Computed values

crystal; symmetry; system; method; result; observed
Co2HfSi2; I4/mmm; +1.2% shear strain between [100] and [001]; r²SCAN; softest optical mode frequency at q = 0 (negative if unstable) 139.6 1/cm; -
InTe; P-6m2, No. 187; -; r²SCAN+rVV10; electron effective mass m* 0.28 m0; InTe (tetragonal, I4/mcm): electron mass 0.09 m_e